crystal; space group; theory; ħω_p [eV]; Fermi-surface rms average of vF [×10⁵ m/s]; ρλ [×10⁻¹⁶ Ω m²]; minimum plasma frequency [eV]; ωp,max [eV]; ρλ along the most favorable axis [×10⁻¹⁶ Ω m²]
PrRh2Si2; I4/mmm; DFT (r2SCAN); 4.25; 4.66; 15.0; 3.68; 5.19; 11.2
YCuSi; P-6m2; DFT (r2SCAN); 4.36; 5.22; 14.6; 3.61; 4.69; 13.7
Hf4Ru3Zn; Pmmm; DFT (r2SCAN); 3.34; 5.77; 25.9; 2.78; 3.79; 20.8
Yb2Au; Pnma; DFT (r2SCAN); 2.29; 2.36; 24.7; 1.85; 2.63; 20.0
Sr2AgGa2; Amm2; DFT (r2SCAN); 4.37; 6.54; 17.7; 2.83; 5.29; 12.9
Mg5Pd4Cu; P4/mmm; DFT (r2SCAN); 6.63; 8.60; 10.2; 6.58; 6.65; 9.60
Ruddlesden-Popper Nd4Ni3O10; P2_1/c; r²SCAN+U; 2.00; 3.95; 55.6; 0.14; 2.58; 35.2
Ir4InB4; P4_2/n; DFT (r2SCAN); 2.38; 3.92; 35.7; 1.95; 3.05; 23.0
CaPdAs2; Cmcm; DFT (r2SCAN); 4.92; 7.72; 16.8; 2.79; 6.58; 10.8
Pt8Ga2Ge; C2/m; DFT (r2SCAN); 3.54; 4.23; 18.2; 2.79; 3.94; 15.3
CrFeCo14; P4/mmm; DFT (r2SCAN); 3.84; 3.11; 13.5; 3.71; 3.91; 13.3
Sc12HfAl3; P4/mmm; DFT (r2SCAN); 1.69; 1.83; 35.0; 1.37; 1.83; 29.8